crystal & space group & case & method & mean electron effective mass [electron masses] \\
\hline
TlV$_2$O$_4$(IO$_3$)$_3$ & No. 46 & - & r²SCAN & 4.70 \\
C$_4$H$_2$Ag$_2$O$_4$ & No. 14 & - & r2SCAN+rVV10 & 1.60 \\
β-Ga2Se3 & Cc & +1.8% shear strain between [100] and [010] & r²SCAN & 0.18 \\
Mg4STe3 & P3m1 & - & WC & 0.22 \\